First-principles data

Al₄InYSc₆N₁₂ in Cm | DFT (r2SCAN) | mean distance from the Y site to its 4 nearest neighbours: 2.196 Å